formula & symmetry & case & theory & remark & result \\
\hline
YB3O6 & Ibam & Y vacancy & r²SCAN with HSE06 band edges & further charges may be stable & unpaired electron number in the q = +1 state 0.00; unpaired electron number in the q = -2 state 1; unpaired electron number in the q = -3 state 0.00 \\
Ba$_2$SeH$_2$ & P-3m1 & at 8 GPa & HSE06 & - & calculated E$_g$^dir 2.819 eV \\
LuVO$_4$ & C2/c & Rh$_\text{Lu}$, 1 of 4 replaced & r²SCAN+rVV10 & - & M$_{tot}$ per cell 4 μB; maximum local spin moment 2.653 μB \\
Sn(NH3)2F4 & P21/c & - & r²SCAN+rVV10 & - & effective mass of holes in the b direction 2.3 m_0; effective mass of holes at 4° to the a-axis 10 m_0; m$_h$* (4° from c*) 27 m_0 \\
YZr$_3$ & Pmmn & - & r2SCAN & - & modulus of rigidity (G) 40.7 GPa; Young's modulus 104 GPa; Poisson coefficient 0.27; ρ 5.94 g cm⁻³; bulk modulus under hydrostatic loading 76.5 GPa; A$_U$ 0.05 \\
In$_2$GaAs$_3$ & I-4m2 & - & r²SCAN+SOC & The undoped crystal's own electrons and holes change the coefficient by 10 μV/K or more up to 10¹⁹ per cm³ at 600 K and up to 10¹⁹ at 900 K, and the second set's often at heavier doping and lower temperature too. Those values, of which some even have their sign reversed, hang on the gap, and on giving electrons and holes the same relaxation time. r2SCAN usually makes a gap too narrow. HSE06 gives these bands a gap of 0.49 eV & Seebeck coefficient along a at zero doping and T = 600 K -140 μV/K; Seebeck coefficient along a at zero doping and T = 900 K -104 μV/K; c-axis Seebeck coefficient α$_c$ (undoped, T = 900 K) -104 μV/K \\
YCoSi3 & I4mm & - & r2SCAN & - & unscreened free-electron (Drude) plasma energy 4.08 eV; smallest principal Drude plasma energy ħω_p 3.60 eV; lowest plasmon energy 17.65 eV; percentage of solar radiation absorbed by an opaque slab 43 %; T$_{vis}$ of a 10 nm film 17 %; width of the hyperbolic region 0.00 eV \\
C$_6$H$_{18}$Cl$_2$N$_{18}$NiO$_4$ & P3 & - & HSE06 & - & calculated band gap 5.45 eV \\
V$_2$AlC(0001)/t-ZrO$_2$(001) interface & - & - & r²SCAN+rVV10 with HSE06 band edges & this method failed a lab check: a barrier's change between two metals on one substrate & Schottky barrier Φ$_n$ 0.839 eV; Schottky barrier Φ$_p$ 4.85 eV \\
BaHgMnBr$_4$ & P2$_1$/m & - & r²SCAN+U+rVV10 & - & in-plane m$_e$* 2.1 m_0; density of states effective mass for electrons 1.7 m_0; electron effective density of states (Nc) at 300 K 5.7e+19 cm^-3; E(next same-spin CB) − E(lowest CB) 0.09 eV; hole effective mass m$_p$* 3.6 m_0; m$_h$* (∥ layers) 5.3 m_0 \\
bixbyite In$_2$O$_3$ & - & F$_\text{O}$-Mg$_\text{In}$ associate & HSE06 & - & E$_b$ for E$_F$ = E$_v$ + E$_g$/2 (energy cost of separating the pair) 0.68 eV; E$_b$ for n-type limit, E$_F$ = E$_c$ (energy cost of separating the pair) 0.68 eV; E$_b$ for neutral defects (energy cost of separating the pair) 2.52 eV \\
Hf$_2$Ta$_4$Ga$_3$C$_3$ & C2/c & - & r2SCAN & - & ω$_p$ 3.26 eV; root-mean-square Fermi velocity 4.75 ×10⁵ m/s; ρ$_{0λ}$ product 23.7 ×10⁻¹⁶ Ω m²; ω$_p$,min 2.44 eV; largest intraband plasma frequency 3.67 eV; product of resistivity and electron mean free path along the most favourable axis 19.5 ×10⁻¹⁶ Ω m² \\
W2Nb2CN3 & Amm2 & on the lattice of Ta2Nb2CN3 & PBEsol & - & electronic DOS in a window of about ±0.2 eV centered on the Fermi energy 0.278 states/eV per atom \\
Sc$_3$BiTe$_2$ & Immm & - & r2SCAN & - & calculated band gap 0.00 eV \\
Zr$_2$Ti$_2$PbAs & I4mm & - & MACE-MPA-0 (machine-learned potential) & - & volume per atom 19.7 Å3/atom \\
MoCu$_2$Au$_2$ & P-3m1 & lattice fixed to that of MoPd$_2$Au$_2$ & HSE06 & - & softest optical mode frequency at q = 0 (negative if unstable) 24.22 cm⁻¹ \\
CoPdNi$_4$ & P3m1 & - & PBEsol & - & softest optical mode frequency at q = 0 (negative if unstable) 67.30 cm⁻¹ \\
YRu$_4$Si$_6$ & I-42m & -1.5% uniaxial strain parallel to [110] & AM05 & - & electronic DOS in a window of about ±0.4 eV centered on the Fermi energy 0.366 states/eV per atom \\
non-crystalline B$_{0.36}$Ge$_{0.34}$Si$_{0.3}$O$_{1.82}$ & - & - & r²SCAN+rVV10 & a learned potential made the glass & glass-limit thermal conductivity at 300 K from Cahill's formula 0.80 W m⁻¹ K⁻¹; high-temperature limit of the Cahill-Pohl minimum thermal conductivity 0.86 W m⁻¹ K⁻¹; speed of sound (longitudinal) 4.31 km s⁻¹; transverse sound velocity 2.51 km s⁻¹ \\
Rh$_2$PdCu$_9$ & P4/mmm & - & r2SCAN & - & ε″ (interband, 3 eV) 12; ε″ (interband, 5 eV) 5.9 \\
warwickite MgGaO(BO$_3$) & - & calculated at 300 K & r2SCAN & - & a-axis lattice thermal conductivity of a single 100 nm grain 3.9 W m⁻¹ K⁻¹; lattice thermal conductivity along the b axis within a single 100 nm grain 7.6 W m⁻¹ K⁻¹; intragrain lattice thermal conductivity along c for a grain size of 100 nm 4.3 W m⁻¹ K⁻¹ \\
NiBi & Cmcm & - & optB88-vdW & - & electronic DOS in a window of about ±0.4 eV centered on the Fermi energy 0.642 states/eV per atom \\
LaBe$_3$H$_9$ & C222$_1$ & - & r2SCAN & - & volume per atom 10.6 Å3/atom \\
Ac$_2$InCrS$_6$ & P2$_1$/c & - & r2SCAN & - & average QTAIM atomic volume of In 14.7 Å3; average QTAIM atomic volume of Cr 10.0 Å3; average QTAIM atomic volume of Ac 23.7 Å3; average QTAIM atomic volume of S 26.5 Å3 \\
IrAg$_2$Cu$_2$Al$_5$ & Cm & - & r2SCAN & - & E$_f$ -0.29 eV/atom \\
Cd$_2$SSe & I4$_1$/amd & - & r2SCAN & - & calculated band gap 0.27 eV \\
non-crystalline O$_{0.6}$Zn$_{0.2}$Sn$_{0.2}$ & - & P$_\text{Sn}$, site-averaged, E$_F$ at VBM, chemical potentials referenced to black P and gray Sn & r2SCAN & the same calculation in HSE06 failed its lab check; a learned potential made the glass & formation energy of the +1 charge state -2.70 eV \\
TlGaSnSe$_3$ & Cmcm & - & r²SCAN+rVV10 & - & tin 5s occupation number per atom 1.9; centroid of the occupied Sn 5s PDOS (E$_F$ = 0) -6.03 eV; tin 5p occupation number per atom 1.7; selenium 4p occupation number per atom 4.5; centroid of the occupied Se 4p PDOS (E$_F$ = 0) -3.52 eV \\
amorphous Al55Hf35Si10 oxide & - & - & r²SCAN+rVV10 & a learned potential made the glass; this method failed its lab check; its conductivities tend to be low & κ$_{AF}$ at 300 K 0.932 W m⁻¹ K⁻¹; coefficient of thermal diffusivity at 300 K 0.375 mm²/s \\
CdZn$_2$S$_3$ & Cm & V$_\text{Zn}$ (q = 0) (site 4 of 4), 36-atom simulation cell, with respect to the elemental phases & r²SCAN+D3(BJ) & - & defect formation energy 4.52 eV \\
InGa3S2Se4 & Cm & - & r2SCAN & - & average distance between In and its 4 nearest neighbours 2.580 Å; average distance between Ga and its 4 nearest neighbours 2.400 Å \\
C20H10F2N2O2 & P-1 & O vacancy, in equilibrium with the phases into which the crystal would decompose & r²SCAN+rVV10 with HSE06 band edges & Its formation energy is below zero at every Fermi level, so either the crystal takes up this defect in bulk, or a competing phase that would limit it isn't listed & defect formation energy at mid-gap -0.30 eV \\